At the r²SCAN level, ScZn$_{2}$Ge$_{2}$ (P6$_{3}$/mmc) (no spin) shows a theoretical density of 5.65 g cm⁻³, a cohesive energy (E$_{coh}$) of 3.22 eV per atom and a DOS at the Fermi level of 0.488 per eV per atom. At the r²SCAN level, melt-quenched amorphous Zr$_{67}$Cu$_{28}$Al$_{5}$ (remark: a learned potential made the glass) shows a mass per unit volume of 6.80 g cm⁻³. According to a learned potential, glassy 46.2SiO$_{2}$·21.5Al$_{2}$O$_{3}$·20Y$_{2}$O$_{3}$·12.3Ta$_{2}$O$_{5}$ has a mass per unit volume of 4.264 g cm⁻³, a total atomic number density of 74.376 atoms/nm³ and an average cation coordination of 5.046. According to r²SCAN, KRbInCuCl6 (R-3m) (2 + 2 superlattice) has a theoretical density of 3.362 g cm⁻³, a mean NN distance of 2.704 Å, a unit cell dimension a of 7.116 Å, a c-axis length of 34.84 Å, an average nearest-neighbor distance around Rb (CN = 12) of 3.568 Å and an average nearest-neighbor distance around K (CN = 12) of 3.547 Å. According to optB86b-vdW, SrCu$_{6}$As$_{4}$ (P-6m2) has a theoretical density of 7.21 g cm⁻³, an energy above the convex hull of competing phases of 108 meV/atom and a DOS at the Fermi level of 0.45 per eV per atom. According to r2SCAN+rVV10, Cu$_{4}$AlP$_{2}$ (Cm) has a theoretical density of 5.49 g cm⁻³, an energy above the convex hull of competing phases of 35 meV/atom, a cohesive energy (E$_{coh}$) of 4.13 eV per atom and a DOS at the Fermi level of 0.23 per eV per atom. According to r²SCAN, B2 TaRu (Pm-3m) (remark: elastically unstable) has a theoretical density of 14.8 g cm⁻³. Measurements on TaRu (L1_0, P4/mmm) find a density of 14.83 g/cm³. According to r2SCAN+rVV10, Al2Te2S (Cc) has a theoretical density of 3.92 g cm⁻³, an energy above the convex hull of competing phases of 40 meV/atom and a cohesive energy (E$_{coh}$) of 3.85 eV per atom. At the GGA-PBEsol level, ZrTi2B2 (I4/mmm) shows a theoretical density of 5.535 g cm⁻³, a mean NN distance of 2.189 Å, a unit cell dimension a of 3.498 Å, a c-axis length of 10.23 Å and a ⟨d$_{NN}$⟩ (Ti site, 8-fold coordination) of 2.454 Å. According to r²SCAN, Ru$_{2}$Ga$_{2}$Ge$_{6}$Te$_{3}$ (P-6m2) has a theoretical density of 6.43 g cm⁻³, an energy above the convex hull of competing phases of 226 meV/atom, a cohesive energy (E$_{coh}$) of 3.77 eV per atom and a DOS at the Fermi level of 0.23 per eV per atom. According to r²SCAN, Hg$_{2}$Pt$_{2}$Ga (C2/c) has a theoretical density of 14.90 g cm⁻³, a mean NN distance of 2.594 Å, a unit cell dimension a of 9.715 Å, a lattice parameter b of 5.259 Å, a c-axis length of 7.601 Å and an angle β between the conventional lattice vectors a and c of 98.80 deg. According to rev-vdW-DF2, In$_{4}$Ta$_{4}$MoSe$_{10}$ (P-3m1) has a theoretical density of 7.75 g cm⁻³, an energy above the convex hull of competing phases of 53 meV/atom and a DOS at the Fermi level of 0.54 per eV per atom. According to r²SCAN, ZnIn2SnP4 (I-42m) has a theoretical density of 4.62 g cm⁻³, an energy above the convex hull of competing phases of 8 meV/atom and a cohesive energy (E$_{coh}$) of 3.20 eV per atom. According to r2SCAN+rVV10, Cs$_{6}$MgTe$_{4}$ (P6$_{3}$mc) has a theoretical density of 4.09 g cm⁻³, an energy above the convex hull of competing phases of -12 meV/atom and a cohesive energy (E$_{coh}$) of 2.78 eV per atom. At the r²SCAN level, LiTiZr$_{2}$O$_{6}$ (I4/m) shows a theoretical density of 5.453 g cm⁻³, a mean NN distance of 1.941 Å, a unit cell dimension a of 5.258 Å, a c-axis length of 7.341 Å and a ⟨d$_{NN}$⟩ (Zr site, 4-fold coordination) of 2.188 Å. According to r2SCAN+rVV10, InSbO3 (P21/c) has a theoretical density of 6.69 g cm⁻³, an energy above the convex hull of competing phases of 95 meV/atom and a cohesive energy (E$_{coh}$) of 4.38 eV per atom. At the GGA-PBEsol level, FeMo$_{4}$S$_{8}$ (P3m1) shows a theoretical density of 5.30 g cm⁻³, an energy above the convex hull of competing phases of 51 meV/atom and a DOS at the Fermi level of 0.05 per eV per atom. According to r²SCAN, Fe$_{3}$Ni$_{24}$AlSi$_{4}$ (Pm-3m) has a theoretical density of 8.36 g cm⁻³, an energy above the convex hull of competing phases of 25 meV/atom, a cohesive energy (E$_{coh}$) of 4.92 eV per atom and a DOS at the Fermi level of 0.63 per eV per atom. According to r²SCAN, YAlF$_{6}$ (Fm-3m) has a theoretical density of 3.039 g cm⁻³, a mean NN distance of 1.850 Å, a unit cell dimension a of 7.950 Å and a ⟨d$_{NN}$⟩ (Al site, 6-fold coordination) of 1.805 Å. According to r2SCAN+rVV10, RhSiSe$_{3}$Cl (P2$_{1}$/m) has a theoretical density of 3.67 g cm⁻³, an energy above the convex hull of competing phases of 79 meV/atom and a cohesive energy (E$_{coh}$) of 4.00 eV per atom. According to a learned potential, glassy Si$_{0.44}$Y$_{0.31}$Sc$_{0.25}$O$_{1.23}$N$_{0.327}$ has a mass per unit volume of 3.812 g cm⁻³, a total atomic number density of 77.847 atoms/nm³ and an average cation coordination of 5.259. According to r²SCAN, Ti$_{5}$Si$_{2}$O (C2/m) has a theoretical density of 4.63 g cm⁻³, an energy above the convex hull of competing phases of 50 meV/atom, a cohesive energy (E$_{coh}$) of 5.67 eV per atom and a DOS at the Fermi level of 0.46 per eV per atom. According to r²SCAN, Sr$_{2}$IrO$_{4}$ (I4/mmm) has a theoretical density of 7.39 g cm⁻³, an energy above the convex hull of competing phases of 27 meV/atom and a DOS at the Fermi level of 0.29 per eV per atom. According to r²SCAN, ScNb$_{3}$C$_{4}$ (Pm-3m) has a theoretical density of 6.77 g cm⁻³, an energy above the convex hull of competing phases of 20 meV/atom, a cohesive energy (E$_{coh}$) of 7.43 eV per atom and a DOS at the Fermi level of 0.29 per eV per atom. According to r²SCAN, CaYF$_{5}$ (C2/c) has a theoretical density of 4.21 g cm⁻³, an energy above the convex hull of competing phases of 51 meV/atom and a cohesive energy (E$_{coh}$) of 5.85 eV per atom. At the r²SCAN level, AgInS$_{2}$ (Fd-3m) shows a theoretical density of 5.99 g cm⁻³, an energy above the convex hull of competing phases of 48 meV/atom and a cohesive energy (E$_{coh}$) of 3.32 eV per atom. Experimentally, AgInS2 (chalcopyrite, I-42d) has a density of 5 g/cm³ (X-ray). At the r2SCAN+rVV10 level, glassy 55.1Al$_{2}$O$_{3}$·31.8Sc$_{2}$O$_{3}$·13.1HfO$_{2}$ (remark: a learned potential made the glass) shows a mass per unit volume of 3.98 g cm⁻³. According to r²SCAN, WGaSi (P222) has a theoretical density of 10.96 g cm⁻³, an energy above the convex hull of competing phases of 77 meV/atom, a cohesive energy (E$_{coh}$) of 5.28 eV per atom and a DOS at the Fermi level of 0.46 per eV per atom. At the r²SCAN level, Bi$_{3}$Ru$_{3}$O$_{11}$ (Pn-3) shows a theoretical density of 9.10 g cm⁻³, an energy above the convex hull of competing phases of -7 meV/atom, a cohesive energy (E$_{coh}$) of 4.59 eV per atom and a DOS at the Fermi level of 0.21 per eV per atom. In experiments on it, the density is 8.8 g/cm³ (Bi3GaSb2O11 type, directly measured, not X-ray density). At the r2SCAN+rVV10 level, Ag$_{2}$AlGeSe$_{4}$ (I-4) shows a theoretical density of 5.15 g cm⁻³. At the r²SCAN level, Ho$_{2}$Ni$_{3}$Si$_{5}$ (Ibam) shows a theoretical density of 7.31 g cm⁻³, an energy above the convex hull of competing phases of -17 meV/atom and a DOS at the Fermi level of 0.24 per eV per atom. According to r²SCAN, Sn$_{7}$Ge$_{9}$O$_{24}$ (R3) has a theoretical density of 5.09 g cm⁻³, an energy above the convex hull of competing phases of 11 meV/atom and a cohesive energy (E$_{coh}$) of 4.80 eV per atom.